{"formula": "Ta5Pt", "sg": "Cmmm", "xc": "r²SCAN+D3(BJ)-ATM", "unit cell volume (Z = 2) [Å³]": 207.5}
{"formula": "LaIn2", "sg": "Imma", "xc": "PBEsol", "volume of the unit cell [Å³]": 327.3, "number of atoms in the cell": 12, "volume per atom [Å³]": 27.28}